Simulation summary

tetragonal CdZnTe2 (112) [zincblende (110)] on a tetragonal InGaSb2 (112) [zincblende (110)] substrate, lattice match 2
functional: HSE06 hybrid DFT
remark: not checked against measurements
valence band offset Ev(CdZnTe2) − Ev(InGaSb2): -0.78 eV
conduction band offset Ec(CdZnTe2) − Ec(InGaSb2): 0.64 eV

orthorhombic SrCaSi (001) on a trigonal SnS2 (0001) substrate
functional: r²SCAN+rVV10 with HSE06 band edges
valence band offset Ev(SrCaSi) − Ev(SnS2): 1.81 eV
conduction band offset Ec(SrCaSi) − Ec(SnS2): 0.363 eV

Pnnm PtO2(110) on Fm-3m CsH(100)
functional: r²SCAN+rVV10 with HSE06 band edges
valence band offset Ev(PtO2) − Ev(CsH): -1.16 eV
conduction band offset Ec(PtO2) − Ec(CsH): -2.27 eV

monoclinic As2Se3 (010) on a cubic SrS (100) substrate
functional: r²SCAN+rVV10 with HSE06 band edges
valence band offset Ev(As2Se3) − Ev(SrS): -0.0732 eV
conduction band offset Ec(As2Se3) − Ec(SrS): -1.52 eV

SnSe (100) (Pnma) on a rhombohedral Bi2Se3 (0001) substrate
functional: r²SCAN+rVV10 with HSE06 band edges
valence band offset Ev(SnSe) − Ev(Bi2Se3): 0.97 eV

rhombohedral SnSb2Te4 (0001) on a trigonal TiS2 (0001) substrate
functional: r²SCAN+rVV10 with HSE06 band edges
valence band offset Ev(SnSb2Te4) − Ev(TiS2): 0.44 eV
conduction band offset Ec(SnSb2Te4) − Ec(TiS2): 0.04 eV

Cmcm Ca3VN3(001) on Fd-3m C(111), fit 2
functional: r²SCAN+rVV10 with HSE06 band edges
valence band offset Ev(Ca3VN3) − Ev(C): 0.973 eV
conduction band offset Ec(Ca3VN3) − Ec(C): -2.42 eV

cubic AlSb (111)B on a cubic Li2O (111) substrate
functional: r²SCAN+rVV10 with HSE06 band edges
valence band offset Ev(AlSb) − Ev(Li2O): 2.13 eV
conduction band offset Ec(AlSb) − Ec(Li2O): -2.98 eV